Computed values

At the DFT-r2SCAN level, orthorhombic V3B4 in Immm, orthorhombic (at 600 kelvin) shows a median heat-carrier MFP of 120 nm, a v_median of heat-carrying phonons of 6.0 km/s and a median lifetime of heat-carrying phonons of 17 ps.